| formula | space group | system | observed | method | remark | result |
|---|---|---|---|---|---|---|
| TiTaNb3 | C2/m, no. 12 | - | - | r2SCAN meta-GGA | - | second-order elastic constant C46 5.8 GPa |
| Ba2MnTiO6 | R-3m, no. 166 | at 300 K | - | r2SCAN+U | - | 50% thermal conductivity accumulation frequency at 100 nm grain size 74 cm⁻¹; 90% thermal conductivity accumulation frequency at 100 nm grain size 313 cm⁻¹ |
| Mg4VO5 | P63/mmc, no. 194 | - | - | r2SCAN+U | - | D_calc 4.01 g/cm³; E_hull (compound itself excluded from the hull) 6 meV per atom |
| C14H12BrNO | P-1, no. 2 | - | - | r2SCAN+rVV10 | - | oxygen electric field gradient (Vzz) -17.2 ×10²¹ V/m²; asymmetry parameter η of the O EFG tensor 0.21; O quadrupolar coupling constant CQ (absolute value) 10.6 MHz; O NQR frequency ν_NQR (highest line) 3.17 MHz; nitrogen electric field gradient (Vzz) -10.3 ×10²¹ V/m²; asymmetry parameter η of the N EFG tensor 0.21 |
| Zr6Ti2Re | C2/m, no. 12 | (001)-oriented surface | - | r2SCAN meta-GGA | - | work function Φ 3.2 eV |
| PaCu5 | F-43m, no. 216 | - | - | r2SCAN meta-GGA | - | closest Cu–Cu contact distance 2.44 Å; Pa–Cu nearest-neighbor distance 2.90 Å |
| Pd3V2S8 | P-3m1, no. 164 | at 300 K | - | r2SCAN+rVV10 | - | phonon frequency below which 50% of the heat is carried 30 cm⁻¹; phonon frequency below which 90% of the heat is carried 103 cm⁻¹ |
| ZrB2(10-11) (P6/mmm)/ZrOS(110) (P213) junction | - | - | - | r2SCAN+rVV10 | this method failed a lab check: work of separation | work of separation 1.70 J/m^2 |
| CaPb4Se5 | I4/m, no. 87 | - | - | GGA-PBEsol | - | calculated E_gap 0.9 eV |
| Cs2ThPu3O12 | C2/m | - | - | r2SCAN meta-GGA | - | E above hull 60 meV per atom; cohesion energy 5.69 eV atom⁻¹; D_calc 7.26 g/cm³; formation energy per atom including spin-orbit coupling -2.924 eV atom⁻¹ |
| Be2Ge2PBi2As | P1 | - | - | PET-OMat-S (machine-learned potential) | - | V/N 23 Å³/atom |
| Pd8Sb2P | C2/m, no. 12 | - | - | r2SCAN meta-GGA | - | reflectance (λ = 450 nm) 45 %; reflectance (λ = 550 nm) 50 %; reflectance (λ = 633 nm) 54 %; reflectance (λ = 650 nm) 54 % |
| Ta2Fe2MoNi | C2/m | - | - | HSE06 hybrid DFT | - | DOS within ~0.4 eV of EF 0.559 states/eV per atom; spin polarization near EF 4.15 %; highest spin magnetic moment among all atomic sites 3.204 Bohr magnetons |
| CsGa(SeO4)2 | P-3, no. 147 | - | - | r2SCAN + SOC | - | magnitude of the valence-band spin splitting 0.00 meV; valence-band spin-splitting constant 0.00 eV Å; spin splitting ΔCB 0.00 meV; CB spin-splitting coefficient α 0.00 eV Å |
| BaSr2Pt7B2 | R-3m, no. 166 | - | - | r2SCAN meta-GGA | - | bulk modulus B 134 GPa |
| Pd4Se(100) (P-421c)/Mg4Ta2O9(0001) (P-3c1) junction | - | - | - | r2SCAN+rVV10 | this method failed a lab check: work of separation | work of separation 0.94 J/m^2 |
| Mn4Cu3Al | Immm | at 12 GPa | - | GGA-PBEsol | - | calculated E_gap 0.0 eV |
| inverse Heusler Fe2CoSi | - | (100)-oriented surface, a half layer of FeSi termination above FeCo | - | r2SCAN meta-GGA | - | mean tensile surface stress (τ11 + τ22)/2 3.2 N/m |
| non-crystalline Si0.288C0.315N0.397:H (27 at.% H, ρ = 2.923 g/cm³) | - | - | - | r2SCAN meta-GGA | a learned potential made the glass | static dielectric constant 7.944 |
| xenotime-type gadolinium arsenate | - | - | - | HSE06 hybrid DFT | doubtful: it includes the strain energy of another functional's geometry | formation energy per atom -2.5 eV atom⁻¹ |
| MoFe14Ga | Cmmm | - | - | r2SCAN meta-GGA | - | molybdenum electric field gradient (Vzz) 5.01 ×10²¹ V/m²; asymmetry parameter η of the Mo EFG tensor 0.68; Mo quadrupolar coupling constant CQ (absolute value) 2.67 MHz; Mo NQR frequency ν_NQR (highest line) 0.744 MHz; gallium electric field gradient (Vzz) 1.97 ×10²¹ V/m²; asymmetry parameter η of the Ga EFG tensor 0.81 |
| AgIn8Bi2 | C2/m | - | - | r2SCAN meta-GGA | - | bare intraband plasma frequency ħω_p 5.51 eV; unscreened plasma energy (minimum over polarisation directions) 5.05 eV; lowest plasmon energy 11.10 eV; −Re(ε)/Im(ε) at a wavelength of 633 nm 1.1; absorptance averaged over the solar spectrum in the opaque limit 19 %; daylight transmission at 10 nm thickness 14 % |
| Cd2Sn4Se5Te | P3m1, no. 156 | - | - | GGA-PBEsol | - | DOS within ~0.4 eV of EF 0.138 states/eV per atom |
| MgPSe3(0001) (R-3)/Al4C3(0001) (R-3m) heterointerface | - | - | - | r2SCAN+rVV10 with HSE06 band edges | - | ΔEv (MgPSe3 relative to Al4C3) -1.99 eV; ΔEc (MgPSe3 relative to Al4C3) -1.13 eV |
| CdTe2 | Pa-3 | - | - | G0W0@HSE06 | - | min. Eg^dir (G0W0, HSE06 start) 1.54 eV; smallest vertical gap relative to the band gap Eg, both from HSE06-based G₀W₀ 0.30 eV |
| amorphous Ge21Se68Te11 | - | - | - | r2SCAN+rVV10 | a learned potential made the glass | material density 4.39 g/cm³ |
| SrCaCoF6 | P-31c, no. 163 | - | - | r2SCAN+U | - | E above hull 75 meV per atom; D_calc 3.57 g/cm³ |
| CoGa2Se4 | I-4 | - | - | r2SCAN meta-GGA | - | formation energy per atom -0.6 eV atom⁻¹ |
| Ca3Y3AgS8 | R-3m, no. 166 | - | - | r2SCAN meta-GGA | - | Ag-projected ⟨ωph⟩ 24 cm⁻¹; Ca-projected ⟨ωph⟩ 176 cm⁻¹; Y-projected ⟨ωph⟩ 144 cm⁻¹; S-projected ⟨ωph⟩ 213 cm⁻¹ |
| GaSnBi2 | P4/mmm, no. 123 | - | - | r2SCAN+rVV10 | - | spectral extent of optical hyperbolicity 0.00 eV; mean ε2 over 800–2500 nm (interband only, no Drude term) 61 |
| lead metaniobate (PbNb2O6) | Pbcn, no. 60 | - | PbNb2O6 (Amm2): Young's modulus = 62 GPa (298 K, poled ceramic) | GGA-PBEsol | - | shear modulus of elasticity 45 GPa; elastic modulus (E) 117 GPa |
| Li3AmAs2 | P-3m1, no. 164 | - | - | r2SCAN meta-GGA | - | centroid of the occupied As 4p PDOS (EF = 0) -1.98 eV |